Q: What does PET-MAD, on structures that it relaxed and DFT didn't give for the CaCu<sub>4</sub>Au<sub>3</sub>O<sub>12</sub> (110) surface in Im-3, no. 204 (remark: on the first side of (110), with the saddle 0.99 eV below the gas)?
A: The barrier to splitting gaseous H2O by a learned potential, which relaxed the structures is 0.00 eV.